compound & space group & method & calculated smallest valence-to-conduction band separation at the same k-point [eV] & calculated energy gap including spin-orbit interaction [eV] & calculated SOC-corrected minimum direct gap [eV] \\
\hline
ordered Sn0.5Ge0.5S2 & C2/m, #12 & HSE06 & 2.00 & 1.79 & 1.99 \\